Crystal; Space group; Theory; Result
Tm2Te5O13; P-1, No. 2; r2SCAN+rVV10; "dNN(Te–O) 1.86 Å; dNN(Tm–O) 2.16 Å"
Sr3La4O9; Cc, No. 9; r²SCAN; "dNN(La–O) 2.33 Å; dNN(Sr–O) 2.47 Å"
BiCd(BF4)F6; P2_1/c, No. 14; r²SCAN; "dNN(B–F) 1.40 Å; dNN(Bi–F) 1.97 Å; dNN(Cd–F) 2.27 Å"
Ca2MgRh4Ga3; P-4m2, No. 115; r²SCAN; "dNN(Rh–Ga) 2.45 Å; dNN(Mg–Rh) 2.53 Å; dNN(Ca–Rh) 3.19 Å"